DFT results

Formula  Space group  Case  experiment  Theory  Result
rhombohedral Pb₂TiBiSe₆ (lead titanium bismuth selenide)  R3̄  (0001) plane strained biaxially by -3%  -  PBEsol+DMFT  γ_el 8.89 mJ/(mol K²)
Rh8SbTe2  Immm  -  -  DFT (r2SCAN)  energy above the hull (EAH) 92 meV per atom; energy of cohesion 4.76 eV atom⁻¹; density of states at the Fermi level 0.86 per eV per atom; Sommerfeld parameter γ from the bare DOS at E_F 22.2 mJ/(mol K²); mass per unit volume 11.25 g/cc; ΔE_f with SOC -0.144 eV atom⁻¹
CsCl-type CoSi  -  -  CoSi (B20, P213): Sommerfeld coefficient = 1.1 mJ/(mol K²)  PBEsol+DMFT  γ_el 6.692 mJ/(mol K²)
monoclinic La₂Cu₂O₅ (lanthanum copper oxide)  C2/m  -  -  DFT (r2SCAN)  50 K vibrational entropy 14.4 J/(mol K); 100 K vibrational entropy 56.7 J/(mol K); 200 K vibrational entropy 144.9 J/(mol K); 298 K vibrational entropy 214.2 J/(mol K); 600 K vibrational entropy 357.3 J/(mol K); 1000 K vibrational entropy 468.0 J/(mol K)
orthorhombic TiCuB (titanium copper boride)  Cmcm  -  -  DFT (r2SCAN)  energy above the hull (EAH) 0.0 meV per atom; energy of cohesion 5.56 eV atom⁻¹; density of states at the Fermi level 0.33 per eV per atom; Sommerfeld parameter γ from the bare DOS at E_F 2.37 mJ/(mol K²); mass per unit volume 6.27 g/cc
orthorhombic NbSi (niobium silicide)  Pnma  -  -  PBEsol+DMFT  γ_el 2.994 mJ/(mol K²)
tetragonal BaPdCuSb₂ (barium palladium copper antimonide)  P4/nmm  (100) surface, 4.7-Å-thick slab  -  PBEsol+DMFT  γ_el 3.945 mJ/(mol K²)
monoclinic Pt₂IrSe₆ (platinum iridium selenide)  C2/m  -  -  r2SCAN+rVV10  energy above the hull (EAH) 53 meV per atom; energy of cohesion 4.39 eV atom⁻¹; density of states at the Fermi level 0.31 per eV per atom; Sommerfeld parameter γ from the bare DOS at E_F 6.57 mJ/(mol K²); mass per unit volume 8.94 g/cc; ΔE_f with SOC -0.380 eV atom⁻¹
tetragonal LaOCl  P4/nmm  -  standard entropy = 82.843 J/(mol K) (298 K)  DFT (r2SCAN)  50 K vibrational entropy 7.5 J/(mol K); 100 K vibrational entropy 27.0 J/(mol K); 200 K vibrational entropy 61.8 J/(mol K); 298 K vibrational entropy 87.0 J/(mol K); 600 K vibrational entropy 135.9 J/(mol K); 1000 K vibrational entropy 173.4 J/(mol K)
monoclinic K₂SnAsO  P2₁/m  -  -  r2SCAN+rVV10  energy above the hull (EAH) 94 meV per atom; energy of cohesion 3.24 eV atom⁻¹; density of states at the Fermi level 0.08 per eV per atom; Sommerfeld parameter γ from the bare DOS at E_F 0.90 mJ/(mol K²); mass per unit volume 3.77 g/cc; ΔE_f with SOC -0.992 eV atom⁻¹
A15 Mo₃Sn  -  -  -  PBEsol+DMFT  γ_el 6.428 mJ/(mol K²)
Ba2AgBi  Fm-3m  -  -  r2SCAN+rVV10  C_V at 50 K 75.6 J/(mol K); C_V at 100 K 92.4 J/(mol K); C_V at 200 K 98.0 J/(mol K); C_V at 298 K 98.8 J/(mol K); C_V at 600 K 99.6 J/(mol K); C_V at 1000 K 99.6 J/(mol K)
TlS  R-3m  -  TlS (I4/mcm): formation enthalpy = -52.72 kJ/mol (298 K); TlS (tetragonal, I4/mcm): density = 7.62 g/cm³  r2SCAN+rVV10  energy above the hull (EAH) 3 meV per atom; energy of cohesion 3.04 eV atom⁻¹; density of states at the Fermi level 0.07 per eV per atom; Sommerfeld parameter γ from the bare DOS at E_F 0.30 mJ/(mol K²); mass per unit volume 7.94 g/cc; ΔE_f with SOC -0.274 eV atom⁻¹
orthorhombic ZrGe (zirconium germanide)  Pnma  -  -  DFT (r2SCAN)  50 K vibrational entropy 4.0 J/(mol K); 100 K vibrational entropy 18.0 J/(mol K); 200 K vibrational entropy 43.8 J/(mol K); 298 K vibrational entropy 62.0 J/(mol K); 600 K vibrational entropy 95.6 J/(mol K); 1000 K vibrational entropy 120.8 J/(mol K)
alpha-TiPt  -  +3.38% [100]/[010] shear strain  -  PBEsol+DMFT  γ_el 5.750 mJ/(mol K²)
MgIr2O6  P42/mnm  -  -  DFT (r2SCAN)  C_V at 50 K 15.3 J/(mol K); C_V at 100 K 50.4 J/(mol K); C_V at 200 K 117.0 J/(mol K); C_V at 298 K 158.4 J/(mol K); C_V at 600 K 203.4 J/(mol K); C_V at 1000 K 216.9 J/(mol K)
hexagonal Hf₅Ge₃P  P6₃/mcm  -  -  DFT (r2SCAN)  energy above the hull (EAH) 3 meV per atom; energy of cohesion 6.11 eV atom⁻¹; density of states at the Fermi level 0.34 per eV per atom; Sommerfeld parameter γ from the bare DOS at E_F 7.20 mJ/(mol K²); mass per unit volume 11.69 g/cc; ΔE_f with SOC -0.909 eV atom⁻¹
rhombohedral CaMn₄O₅ (calcium manganese oxide)  R3̄m  -  -  r2SCAN+U, quasi-harmonic to first order, at constant pressure, with the electrons' part, if any  C_p(300 K) from r2SCAN+U 219 J/(mol K)
AuCd-type MoPt  -  -  -  PET-OMAD-S (machine-learned potential)  lowest optical-branch frequency at the BZ center (negative for an imaginary mode) 95.73 cm^-1; mean linear thermal expansivity at 300 K 6.586 ×10⁻⁶ K⁻¹; mean Gruneisen parameter ⟨γ⟩ (300 K) 2.151; isobaric heat capacity at 300 K 47.86 J/(mol K); S(298.15 K) 65.50 J/(mol K)
tetragonal Eu₃Ta₂N₆ (europium tantalum nitride)  I4/mmm  -  -  DFT (r2SCAN)  energy above the hull (EAH) 0.0 meV per atom; energy of cohesion 6.07 eV atom⁻¹; density of states at the Fermi level 0.71 per eV per atom; Sommerfeld parameter γ from the bare DOS at E_F 18.4 mJ/(mol K²); mass per unit volume 9.39 g/cc; ΔE_f with SOC -1.430 eV atom⁻¹
hexagonal Ti₄GeN₂S  P6̄m2  -  -  DFT (r2SCAN)  energy above the hull (EAH) 41 meV per atom; energy of cohesion 5.91 eV atom⁻¹; density of states at the Fermi level 0.56 per eV per atom; Sommerfeld parameter γ from the bare DOS at E_F 10.56 mJ/(mol K²); mass per unit volume 5.39 g/cc
rhombohedral CaMg₂TeO₆  R3  -  -  DFT (r2SCAN)  C_V at 50 K 16 J/(mol K); C_V at 100 K 61 J/(mol K); C_V at 200 K 140 J/(mol K); C_V at 298 K 184 J/(mol K); C_V at 600 K 229 J/(mol K); C_V at 1000 K 242 J/(mol K)
Ti3NbZn4  Pmmm  -  -  DFT (r2SCAN)  energy above the hull (EAH) 82 meV per atom; energy of cohesion 3.46 eV atom⁻¹; density of states at the Fermi level 0.47 per eV per atom; Sommerfeld parameter γ from the bare DOS at E_F 8.88 mJ/(mol K²); mass per unit volume 6.70 g/cc
Pd5SiSb  P4/mmm  -  -  DFT (r2SCAN)  energy above the hull (EAH) 3 meV per atom; energy of cohesion 4.50 eV atom⁻¹; density of states at the Fermi level 0.35 per eV per atom; Sommerfeld parameter γ from the bare DOS at E_F 5.81 mJ/(mol K²); mass per unit volume 10.25 g/cc; ΔE_f with SOC -0.537 eV atom⁻¹